DFT results

SnPtO4 (Cmmm), (100) biaxial strain, ε∥ = +1.5%, ε⊥ = 0 by HSE06 → calculated smallest direct gap 1.335 eV, energy relative to the unstrained cell 9.996 meV/atom, mean in-plane stress, positive in tension 9.006 GPa
MgZn3Te4(102) slab (I-42m), top layer MgZn3Te4, then MgZn3Te4, from the bulk band edges by HSE06 → surface ionization energy 5.8 eV
amorphous Ge15P12Se73 by r2SCAN+rVV10 (remark: a learned potential made the glass) → harmonic heat capacity (100 K) 0.225 J/(g K), harmonic heat capacity (150 K) 0.272 J/(g K), harmonic heat capacity (200 K) 0.298 J/(g K), harmonic heat capacity (250 K) 0.313 J/(g K), harmonic heat capacity (300 K) 0.322 J/(g K), harmonic heat capacity (400 K) 0.331 J/(g K)
NiPd6Sb (Fm-3m), u: 4.0, double counting: fixed, bands: r2scan, kelvin: 600 by r2SCAN+DMFT at 600 K with U = 4 eV and a fixed double counting → magnetic ions' share of the states at the poorer edge of the gap by DMFT, taken as 0 if there is no gap or a wide band sets it 0.00 %
Sr2UNiO6 (Fm-3m) by CHGNet 0.3.0 (machine-learned potential) → shear modulus (Hill average) 25.20 GPa, Young's modulus (Hill average) 70.72 GPa, elastic constant C11 196.9 GPa, elastic constant C12 84.16 GPa, elastic constant C44 13.69 GPa, Poisson's ratio (Hill average) 0.403
Zn0.5Cd0.5S0.375Se0.625/Zn0.625Cd0.1875Mg0.1875Se heterojunction on GaAs(001) by HSE06+SOC → electron barrier from the first layer into the second 0.307 eV, hole barrier from the first layer into the second -0.018 eV, calculated first layer's gap 1.967 eV, calculated second layer's gap 2.256 eV
CH3O7PrS (P4_3) by r2SCAN+rVV10 → hole mass (in the ab plane) 6.7 m_e, hole mass (along c) 2.5 m_e
CuMg2AlSe4 (I-42m), Er on Cu's site by HSE06 (remark: 4f levels left out) → transition level above valence band (+2/+1) 2.05 eV, transition level below conduction band (+2/+1) 0.66 eV, transition level above valence band (+1/0) 2.26 eV, transition level below conduction band (+1/0) 0.46 eV
ScAlPAs (R3m), +1% biaxial strain in the (11-20) plane by PBEsol → lowest optical phonon at the zone centre (negative if imaginary) 21.97 cm⁻¹, mean electronic relative permittivity 9.394, long-wavelength refractive index (mean over directions) 3.065
NbWS4 (P-6m2), neutral S vacancy by r²SCAN → energy of a vacancy of the most electronegative element 2.48 eV, change of the net moment by a vacancy 1.14 μB
Sb8Se3S9 (P-1), Se_S, 2i site at (0.06, 0.06, 0.38), under the growth conditions most favorable for the defect by r2SCAN+rVV10 with HSE06 band edges → formation energy with Fermi level at valence band top (charge +2) -0.17 eV, formation energy with Fermi level at valence band top (charge 0) 0.01 eV, formation energy with Fermi level at valence band top (charge -1) 2.02 eV, formation energy with Fermi level at valence band top (charge -2) 2.95 eV
Ba2CaBiO5 (Cmc21) by r²SCAN → states at Fermi level with spin-orbit coupling 0.10 per eV per atom
NaAgMnH6 (F-43m) by rSCAN → calculated band gap 1.2 eV
Sn4PtS10 (C2/m) by SevenNet-0+D3(BJ) (machine-learned potential) → shear modulus (Hill average) 13.31 GPa, Young's modulus (Hill average) 34.12 GPa, Poisson's ratio (Hill average) 0.281
RuV2O5 (Cc) by r2SCAN+U → net magnetic moment 0.2 μB/atom
C10H18O4Sn2(100) slab (P-1), top layer H (out of H3C2O2), then H2C (out of H3C), H, C, Sn, 2 H, H (out of H3C), H4O, C, H3C, H2C2O2 (out of H3C2O2) and C by r2SCAN+rVV10 → outer atoms move out from slab middle (H) -0.12 Å
cubic antiperovskite La3AlN by r²SCAN → bulk modulus 69 GPa
SrYPt2P2 (P-3m1), (11-20) surface, 8.2 Å film by r²SCAN → mean distance to the nearest neighbour 2.547 Å, distance between the film's outermost nuclei 6.380 Å, shortest distance between two atoms 2.313 Å
GaScN2 (C2/m) by r²SCAN → lowest optical phonon at the zone centre (negative if imaginary) -32.96 cm⁻¹
Zr2RuPtSb2 (I-42d) by r²SCAN → calculated band gap 1.4 eV
CdHfGeO5 (C2/c) by r²SCAN → energy above hull 42 meV/atom, cohesive energy 5.61 eV/atom, density 6.99 g/cm³, formation energy with spin-orbit coupling -2.415 eV/atom
Mg2Rh5SnP2 (P4/mbm) by r²SCAN → mean Bader basin volume (Mg) 5.7 Å³, mean Bader basin volume (Rh) 18.9 Å³, mean Bader basin volume (Sn) 17.5 Å³, mean Bader basin volume (P) 13.7 Å³
Ga2TiO5 (Pnma) by r²SCAN → volume 12 Å³/atom
LiCaCoH6 (F-43m), -1% biaxial strain in the (110) plane by PBEsol → calculated band gap 1.9 eV